First-principles data

Compound & Symmetry & Case & Functional & Workfunction [eV] \\
\hline
CuGeP2 & I-42d & (110) surface, 5.6 Å film & optB88-vdW & 5.4 \\
rock-salt SnP & Fm-3m & (110) surface, ending in half a plane of SnP over SnP & r2SCAN & 4.4 \\
TaW8Mo3 & C2/m & (20-1) surface, ending in half a plane of Ta over Mo & r2SCAN & 3.9 \\
Bi$_2$SbSe$_4$ & C2/m, No. 12 & (110) slab & r²SCAN+rVV10 & 4.2 \\
Ga$_2$LaNi$_2$Sc & P$\bar{3}$m1, No. 164 & (0001) slab, terminated by a half-occupied layer of La over NiGa & r2SCAN & 2.0 \\
CrGa$_4$ & Im$\bar{3}$m, No. 229 & (110) slab, terminated by a half-occupied layer of Ga over CrGa$_2$ & r2SCAN & 3.9 \\
Cu$_3$Mg$_2$Rh & R$\bar{3}$m, No. 166 & (10$\bar{1}$1) slab & r2SCAN & 3.6 \\
MnPt (platinum manganese) & P4/mmm, No. 123 & (001) slab, terminated by Mn over Pt & r2SCAN & 4.4 \\
Al$_2$PtYZn & I4mm, No. 107 & (100) slab, film thickness 12.2 Å & r2SCAN & 4.3 \\
Ga$_{12}$Mg & Im$\bar{3}$, No. 204 & (001) slab, film thickness 7.7 Å & mTASK & 3.7 \\
Ga$_2$La$_2$NiPd$_3$ & P3m1, No. 156 & (0001) slab, terminated by Ni over Ga & r2SCAN & 4.4 \\
Au$_3$La$_4$Pd & Pmm2, No. 25 & (011) slab, terminated by a half-occupied layer of Au over Au and La & r2SCAN & 3.4 \\
cubic TiS2 & Fd-3m & (100) surface, ending in TiS2 over TiS2 & r2SCAN & 6.0 \\
CaO$_{10}$V$_4$ & Pmm2, No. 25 & (001) slab, terminated by 2 O over 2 V & r2SCAN & 6.6 \\
ThMoC2 & Pnma & (103) surface & r2SCAN & 3.3 \\
Fe$_5$Ga$_2$Si & I4/mmm, No. 139 & (001) slab & r2SCAN & 4.2 \\